Calculated properties

BiAsSe3 (Pnma) was studied in rev-vdW-DF2, where its unit cell volume equals 531.2 Å³ and its number of atoms in the cell equals 20.
Zn<sub>4</sub>PtBa (Pmma) was studied in r2SCAN, where its volume of the unit cell equals 254.4 Å³, its number of formula units Z equals 2 and its volume per atom equals 21.20 Å³.
Al<sub>3</sub>B<sub>2</sub>As<sub>5</sub> (Imm2) was studied in MS0, where its volume of the conventional unit cell equals 380.4 Å³ and its number of formula units Z equals 2.
Sn<sub>2</sub>Ga<sub>2</sub>Ba<sub>3</sub> (Immm) was studied in r2SCAN, where its conventional cell volume equals 491.4 Å³ and its number of atoms in the cell equals 14.
AlNaS<sub>2</sub> (Pna2<sub>1</sub>) was studied in PBE, where its unit-cell volume equals 377.6 Å³, its number of atoms in the cell equals 16 and its volume per atom equals 23.60 Å³.
Nb2Al (Fmmm) was studied in PET-MAD-S 1.6 (machine-learned potential), where its conventional cell volume equals 207.4 Å³ and its number of atoms in the cell equals 12.
Al<sub>2</sub>Cd<sub>3</sub>La (P6/mmm) was studied in r2SCAN+SOC, where its cell volume V equals 135.7 Å³, its number of formula units Z equals 1 and its volume per atom equals 22.61 Å³.
GaInLi<sub>2</sub>Se<sub>2</sub>Te<sub>2</sub> (C2) was studied in PET-OMat-S (machine-learned potential), where its volume of the conventional unit cell equals 460.3 Å³ and its number of atoms in the cell equals 16.